When Sr<sub>2</sub>CuO<sub>4</sub> (I4/mmm, No. 139) is calculated with r2SCAN, the resistivity ρ<sub>a</sub> at T = 300 K is 22 uOhm cm and the resistivity ρ<sub>c</sub> at T = 300 K is 620 uOhm cm.